First-principles data

Sr3GeS4 (No. 47) was studied in r²SCAN+rVV10, where its me* equals 0.24 m_0.

Cs2Sc2PaTe6 (No. 12) was studied in r²SCAN+rVV10, where its me* equals 1.30 m_0.

ZrTeS4 (No. 10) was studied in vdW-DF-cx (remark: doubtful), where its me* equals 0.47 m_0.

Be2CdZn2Te5 (R3m) was studied in DFT-PBEsol, where its me* equals 0.12 m_0.

BaRe2O8 (No. 164) was studied in r²SCAN+rVV10, where its me* equals 1.70 m_0.

Within DFT (r2SCAN), Ba2AgF6 (No. 64) is found to have a me* of 5.70 m_0.

Within DFT (r2SCAN), Hg7P6Br4 (No. 14) is found to have a me* of 0.51 m_0.

BC9N2Br2Cl5F2 (No. 2) was studied in r²SCAN+rVV10, where its me* equals 8.80 m_0.